Simulation summary

CdNi2TeO6 (space group R3)
functional: r2SCAN+DMFT at 600 K with no U on the anions, paramagnetic, at long wavelengths
static electronic refractive index (DFT+DMFT): 2.084